Task: estimate the r2SCAN+rVV10 result for LuNiAl (P6̄2m).
Answer: DFT (r2SCAN+rVV10) work of adhesion to the aluminum (111) surface 2.89 J m-2